Compound & Space group & Method & Sommerfeld coefficient [mJ/(mol K²)] \\
\hline
intermetallic Mg$_2$TlGa & Fm$\bar{3}$m, no. 225 & PBEsol with the coupling to phonons & 6.25 \\
lithium tin germanide Li$_2$SnGe & P4/mmm, no. 123 & PBEsol with the coupling to phonons & 4.62 \\
intermetallic BaAu & Pm$\bar{3}$m, no. 221 & PBEsol with the coupling to phonons & 5.68 \\
YMgPd2As2 & P63/mmc & PBEsol with the coupling to phonons & 5.59 \\
RaNbO3 & R-3m & PBEsol with the coupling to phonons & 3.02 \\
ScZrCo4Si4 & P4/mmm & PBEsol with the coupling to phonons & 12.66 \\
CsCl-type LaTl & Pm$\bar{3}$m, no. 221 & PBEsol with the coupling to phonons & 6.47 \\
intermetallic Nb$_4$Hg & I4/mmm, no. 139 & PBEsol with the coupling to phonons & 27.98 \\
Li$_4$Sr$_3$Ge$_2$Sb$_2$ & Immm, no. 71 & PBEsol with the coupling to phonons & 10.10 \\
barium palladium silicide BaPdSi$_3$ & I4mm, no. 107 & PBEsol with the coupling to phonons & 5.99 \\
molybdenum gallium germanide MoGaGe & I4mm, no. 107 & PBEsol with the coupling to phonons & 6.42 \\
titanium molybdenum boride TiMoB & Cmcm, no. 63 & PBEsol with the coupling to phonons & 4.56 \\
intermetallic K$_2$MgPb$_6$ & P$\bar{3}$m1, no. 164 & PBEsol with the coupling to phonons & 15.84 \\
hafnium titanium nitride HfTi$_2$N$_3$ & P$\bar{3}$m1, no. 164 & PBEsol with the coupling to phonons & 8.16 \\
intermetallic La$_2$IrIn$_8$ & P4/mmm, no. 123 & PBEsol with the coupling to phonons & 13.92 \\
magnesium iridium hydride Mg$_3$Ir$_2$H$_5$ & Cm, no. 8 & PBEsol with the coupling to phonons & 5.18 \\